With r²SCAN+rVV10, we obtain for SrBa5C12O12N12 (space group R3) a net magnetization of 0.00 μ_B/atom. Calculations on Hg3AsS4Cl (space group P63mc) with vdW-DF3-opt2 yield a net magnetization of 0.00 μ_B/atom.